Calculated properties

MgO (F-43m)
functional: r2SCAN
volume of the unit cell: 95.06 Å³
number of formula units Z: 4

NiCo$_4$S$_8$ (F$\bar{4}$3m, cubic)
functional: r2SCAN
unit cell volume: 808.6 Å³
number of formula units Z: 4
volume per atom: 15.55 Å³

Zn$_2$STe (P$\bar{4}$m2, tetragonal)
functional: PBEsol+D3(BJ)+U
volume of the conventional unit cell (4 atoms): 88.78 Å³

Ba$_4$Hf$_3$SnO$_{12}$ (P4/mmm, tetragonal)
functional: AM05
cell volume (Z = 1): 284.9 Å³

Li$_2$PtOsO$_6$ (R$\bar{3}$, rhombohedral)
functional: MACE-MPA-0 (machine-learned potential)
unit cell volume (hexagonal axes): 308.4 Å³
number of formula units Z: 3

rock-salt SnP (Fm-3m)
functional: PET-OMAD-S (machine-learned potential)
cell volume V: 167.3 Å³
number of atoms in the cell: 8

Na2Mn2Nb4O13 (C2/m)
functional: PBE+U
volume of the unit cell (42 atoms): 610.3 Å³

Cu$_{13}$Se$_2$S$_5$ (P2$_1$, monoclinic)
functional: r2SCAN
unit cell volume: 633.2 Å³
number of formula units Z: 2

K3EuSb2O6 (P-3m1)
functional: r2SCAN
unit cell volume: 230.9 Å³
number of formula units Z: 1
volume per atom: 19.24 Å³

LaY$_2$Pt$_4$ (Immm, orthorhombic)
functional: r2SCAN
unit-cell volume (Z = 2): 315.3 Å³
volume per atom: 22.52 Å³

Sc$_2$TiSi (P4/nmm, tetragonal)
functional: r2SCAN
unit cell volume (Z = 2): 161.8 Å³

rock-salt CsBr (Fm$\bar{3}$m, cubic)
functional: PBE
volume of the conventional unit cell: 403.0 Å³
number of atoms in the cell: 8
volume per atom: 50.38 Å³